Simulation summary

r2SCAN+U predicts that MoAsO4 (space group Cc) has a modulus of rigidity of 57 GPa and a Young's modulus of 145 GPa.
r²SCAN gives Al8Y3La (space group R3m) a La 5d partial density of states at the Fermi level per eV per La atom of 1.07, a La 4f partial density of states at the Fermi level per eV per La atom of 0.089, an Y 4d partial density of states at the Fermi level per eV per Y atom of 1.03 and an Al 3p partial density of states at the Fermi level per eV per Al atom of 0.39.
r2SCAN+rVV10 with the gap of HSE06, with independent particles gives BiSb7Te12 (space group C2/m) an extinction coefficient k of the film at 193 nm of 1.19 and a 193 nm refractive index (RI) of the film of 1.25.
r²SCAN predicts that Mg3Au4Ga (space group P4/mmm) has a modulus of rigidity of 26.3 GPa, a Young's modulus of 72.4 GPa, a transverse contraction ratio of 0.38, a calculated density of 11.2 g/cm³, an inverse volume compressibility of 97.1 GPa and a universal anisotropy factor AU of 3.5.
r2SCAN shifted to the HSE06 gap predicts that ScTlFr2F6 (space group Fm-3m) has a direct absorption onset at α = 10 μm⁻¹ of 6.56 eV, an α at 589 nm (direct transitions only) of 0.00 per μm and an ideal PCE at 0.5 μm absorber thickness (direct transitions only) of 0.0 %.
r2SCAN+rVV10 gives orthorhombic Sr2In2O5(100) on orthorhombic Mg2SiO4(101) a shortest nearest-neighbor distance across the interface of 1.94 Å.
r2SCAN+rVV10 gives HgSr2O2At2 (space group C2/m) an average QTAIM atomic volume of Sr of 19.2 Å³, an average QTAIM atomic volume of Hg of 23.6 Å³, an average QTAIM atomic volume of O of 15.9 Å³ and an average QTAIM atomic volume of At of 47.6 Å³.
r2SCAN + spin-orbit coupling predicts that tetragonal Ru2Si3 (remark: The undoped crystal's own electrons and holes change the coefficient by 10 μV/K or more up to 10¹⁸ per cm³ at 600 K and up to 10¹⁹ at 900 K, and the second set's often at heavier doping and lower temperature too. Those values hang on the gap, and on giving electrons and holes the same relaxation time. HSE06 gives these bands a gap of 0.87 eV) has a Seebeck coefficient α at 300 K without doping of 487 μV K⁻¹, a Seebeck coefficient α at 600 K without doping of 232 μV K⁻¹ and a Seebeck coefficient α at 900 K without doping of 126 μV K⁻¹.